{"formula": "monoclinic B2PPt8", "sg": "C2/m", "xc": "DFT-r2SCAN", "field gradient Vzz (B) [×10²¹ V/m²]": -0.57, "field gradient's asymmetry (B)": 0.94, "quadrupole coupling size (B) [MHz]": 0.560, "highest NQR line (B) [MHz]": 0.319, "field gradient Vzz (P) [×10²¹ V/m²]": 4.29, "field gradient's asymmetry (P)": 0.30}
{"formula": "Ba2Sr2SiGe", "sg": "P-4m2", "xc": "DFT-HSE06", "energy of formation [eV/atom]": -0.45}
{"formula": "Ba3In2P4", "sg": "C2/c", "xc": "r2SCAN + SOC", "undoped Seebeck coefficient (best conducting, 900 K) [μV/K]": 414, "undoped Seebeck coefficient (second, 900 K) [μV/K]": -422, "undoped Seebeck coefficient (third, 900 K) [μV/K]": -75}
{"formula": "monoclinic Au6MgZr", "sg": "C2/m", "xc": "DFT-r2SCAN", "states at the Fermi level per eV per atom of its element (Zr 4d)": 0.94, "states at the Fermi level per eV per atom of its element (Au 5d)": 0.073}
{"formula": "tetragonal CaF4Hg", "sg": "P4/mmm", "xc": "AK13", "mean electron mass [m_e]": 0.82}
{"formula": "Au(111)/Al2Ge2O7(110) interface, lattice match 3", "xc": "r2SCAN+rVV10", "remark": "this method failed a lab check: work of separation", "work of separation [J/m²]": 0.622}
{"formula": "rhombohedral LaO14Sb3V2", "sg": "R-3m", "case": "non-spin-polarized", "xc": "r2SCAN+U", "density [g/cm³]": 5.28}
{"formula": "tetragonal FePd9Sb2", "sg": "P4/mmm", "xc": "DFT-r2SCAN", "states at the Fermi level [per eV per atom]": 0.43}
{"formula": "rhombohedral AsGaInP", "sg": "R3m", "xc": "DFT-HSE06", "energy of formation [eV/atom]": -0.39}
{"formula": "monoclinic Cl4MnNaRb", "sg": "P21/m", "xc": "DFT-HSE06", "sizes of the largest moments within atomic spheres (Mn) [μB]": 4.30}
{"formula": "orthorhombic I4InLiNa2", "sg": "Cmcm", "xc": "r2SCAN+rVV10", "nearest neighbours (Li–I) [Å]": 2.71, "nearest neighbours (Na–I) [Å]": 3.12, "nearest neighbours (In–I) [Å]": 3.51}
{"formula": "tetragonal HfO4V", "sg": "I41md", "xc": "r2SCAN+U", "bulk modulus [GPa]": 177}
{"formula": "Ca3LaP3", "sg": "P213", "xc": "DFT-HSE06", "electronic permittivity": 8.85, "refractive index": 2.97, "birefringence": 0.000, "reflectance below the gap": 0.247, "electronic polarisability [Å³ per formula unit]": 29.9}
{"formula": "cubic V", "sg": "Im-3m", "xc": "r2SCAN+D4", "spin moment of V [μB]": 0.00}
{"formula": "triclinic Cl10Gd6Ru", "sg": "P-1", "xc": "r2SCAN+rVV10", "electrons per atom (filled shells, Cl 3p)": 5.4, "band centre from the valence band top (filled shells, Cl 3p) [eV]": -6.03}
{"formula": "SrScO(AsO4)", "sg": "C2/c", "case": "at 600 K", "xc": "DFT-r2SCAN", "frequency below which heat is carried in 100 nm grains (50%) [cm-1]": 100, "frequency below which heat is carried in 100 nm grains (90%) [cm-1]": 604}
{"formula": "monoclinic MgO4SnZr", "sg": "P21/c", "xc": "r2SCAN+rVV10", "density [g/cm³]": 5.46, "energy above competing phases [meV/atom]": 93, "cohesive energy [eV/atom]": 6.06}
{"formula": "zinc blende InP", "case": "In_{P} center", "xc": "r2SCAN+rVV10 with HSE06 band edges", "unpaired electrons (charge +2)": 0.00, "unpaired electrons (charge +1)": 1, "unpaired electrons (charge 0)": 0.00, "unpaired electrons (charge -1)": 1}
{"formula": "trigonal CuGa2Rh3", "sg": "P-3m1", "xc": "DFT-r2SCAN", "interband ε2 (0.5 eV)": 26, "interband ε2 (0.75 eV)": 21, "interband ε2 (1 eV)": 25, "interband ε2 (1.25 eV)": 19, "interband ε2 (1.5 eV)": 19, "interband ε2 (2 eV)": 17}
{"formula": "orthorhombic BrCN", "sg": "Pmmn", "case": "at 6 gigapascals", "xc": "DD-RSH-CAM", "theoretical band gap [eV]": 6.88}
{"formula": "TaB2(10-11)/InAs(110) interface", "xc": "r2SCAN+rVV10", "remark": "this method failed a lab check: work of separation", "work of separation [J/m²]": 1.13}
{"formula": "monoclinic B7N4P3", "sg": "Cm", "case": "ultrathin sheet, 1 monolayer", "xc": "DFT-r2SCAN", "surface electron affinity [eV]": 2.86}
{"formula": "hexagonal InGaO3", "sg": "P63/mmc", "case": "at 300 K", "xc": "DFT-r2SCAN", "median free path (heat carriers) [nm]": 110, "median speed (heat carriers) [km/s]": 3.4, "median lifetime (heat carriers) [ps]": 27}
{"formula": "tetragonal KN3", "sg": "P4/mmm", "xc": "DFT-HSE06", "theoretical smallest direct gap [eV]": 4.937}